First-principles data

r2SCAN gives CsCu₂VSe₄ [Ama2] a unit cell volume of 861.8 Å³ and a number of atoms in the cell of 32. PBEsol predicts that Zr₄Mo₃ [C2/m] has a volume of the unit cell of 261.1 Å³ and a number of formula units Z of 2. r2SCAN gives rock-salt BaO [Fm-3m] a cell volume V of 170.2 Å³, a number of atoms in the cell of 8 and a volume per atom of 21.28 Å³. r2SCAN gives Cs5Pt4Tl [I4mm] a volume of the conventional unit cell (20 atoms) of 1112 Å³. TPSS predicts that rock-salt NaCl [Fm-3m] has a unit cell volume of 183.5 Å³, a number of atoms in the cell of 8 and a volume per atom of 22.94 Å³. r2SCAN gives LiCm₂RuO₆ [P2₁/c] a volume of the unit cell (20 atoms) of 236.2 Å³ and a volume per atom of 11.81 Å³. GAM predicts that Sn₅SSe₃Te [I4mm] has a unit cell volume (20 atoms) of 648.0 Å³. SevenNet-0 (machine-learned potential) gives ZnAl₂B₆ [P6₃/mmc] a volume of the conventional unit cell (18 atoms) of 159.6 Å³. SevenNet-l3i5 (machine-learned potential) predicts that In₃P₂As [Immm] has a unit cell volume of 266.2 Å³ and a number of formula units Z of 2. r2SCAN predicts that BePO2N [P21] has a unit cell volume (10 atoms) of 101.0 Å³. PBEsol predicts that K₃SbS₃ [R3c] has a unit-cell volume (hexagonal axes, Z = 6) of 1223 Å³. PBEsol predicts that Si₃GeSn₂ [Imm2] has a volume of the unit cell of 298.6 Å³ and a number of formula units Z of 2.